DFT results

tetragonal La₂Ir₄Ge₃P in P4̄m2, No. 115; r²SCAN; convex hull distance ΔE_hull 2 meV atom⁻¹; cohesive energy 6.08 eV per atom; N(E_F) 0.36 per eV per atom; unrenormalised electronic heat capacity coefficient 8.4 mJ/(mol K²); D_calc 11.72 g/cm3; formation energy E_f calculated with spin–orbit coupling (SOC) -0.925 eV per atom